Simulation summary

Crystal; Symmetry; System; Theory; Remark; Result
Mg1 Se4 Zn3 (0 0 1); I-42m, No. 121; -; r²SCAN; -; surface energy γ 0.57 J m⁻²
P4 Ti1; Cmmm, No. 65; -; r2SCAN+D3(BJ); -; "density 3.586 g cm⁻³; ⟨dNN⟩ 2.269 angstrom; a-axis lattice constant 5.029 angstrom; lattice parameter b 10.14 angstrom; c-axis length 3.120 angstrom; average distance from the P site to its 2 nearest neighbors 2.203 angstrom"
Bi1 Cd1 Cl1 O2; P21/m, No. 11; -; revPBE; it relaxed far from the starting structure; theoretical direct gap Eg^dir 2.82 eV
Al5 P3 Se3; Pmm2, No. 25; -; r²SCAN; -; "K/G 1.75; longitudinal elastic wave velocity (vl) 5.86 km/s; transverse sound velocity 3.34 km/s; mean sound velocity vm 3.71 km/s; TD 391 K; minimum lattice contribution to the thermal conductivity 0.87 W/(m K)"
amorphous Al25Pb16Si7Te52 oxide; -; -; r2SCAN with HSE06's shift; a learned potential made the glass; "theoretical optical band gap (Tauc) 3.703 eV; n(633 nm) 2.023"
Sc4ZrN4; I4/m; -; r²SCAN; -; "one-dimensional rms displacement of Sc atoms at 0 K 0.039 angstrom; one-dimensional rms displacement of Zr atoms at 0 K 0.033 angstrom; one-dimensional rms displacement of N atoms at 0 K 0.052 angstrom"
Fe6 Pd1 Pt1; C2/m, No. 12; chemically ordered, P4/mmm; EAM (force field); -; volume per atom 12.3 Å³/atom
MoTeO6; R-3; Sb on Te's site, in equilibrium with the phases into which the crystal would decompose; r2SCAN with HSE06 band edges; -; "formation energy at the VBM for charge state +2 -0.24 eV; formation energy at the VBM for charge state -1 2.49 eV"
CuAgAl2O4; R-3m; 1 + 1 superlattice; r²SCAN; -; "density 5.746 g cm⁻³; ⟨dNN⟩ 1.918 angstrom; a-axis lattice constant 2.863 angstrom; c-axis length 35.35 angstrom; mean bond length at the Cu site for 2-fold coordination 1.865 angstrom; mean bond length at the Ag site for 2-fold coordination 2.111 angstrom"
tetragonal V2O(PO4); -; (1 1 0)-oriented surface, a half-occupied layer of V2O4 termination above OP, V2O4 and OP; r²SCAN; -; direction-averaged surface stress (tensile positive) 0.7 N/m
C6 Ge1 Si3; Cm, No. 8; -; vdW-DF3-opt2; -; orientationally averaged effective hole mass (harmonic average) 0.385 m0
Mo1 Ni2; Cmcm, No. 63; -; HISS+SOC; -; theoretical band-gap energy 0.00 eV